## GeSn6C (P3m1)
GGA-PBEsol results
volume of the conventional unit cell (8 atoms): 225.2 Å³
volume per atom: 28.14 Å³

## Cd2Hg2SiGeSe8 (C2)
HSE results
volume of the unit cell (28 atoms): 756.9 Å³

## MnCo2Al4 (R-3m)
MACE-MPA-0 (machine-learned potential) results
remark: not the ground state
unit-cell volume (hexagonal axes): 280.5 Å³
number of atoms in the cell: 21

## KV2S4 (P2/m)
r2SCAN+rVV10 results
unit cell volume (Z = 1): 153.4 Å³